compound; space group; measured; functional; result
Fe2Zr3; P4/mmm; -; r²SCAN; "4d-projected local density of states at the Fermi level per eV per zirconium atom 0.74; 3d-projected local density of states at the Fermi level per eV per iron atom 0.56"
zincblende indium(III) arsenide(311) surface; -; InAs (F-43m): surface energy 0.43 J/m² (single crystal, (110) face, indentation); r2SCAN+rVV10; surface formation energy 0.8 J/m^2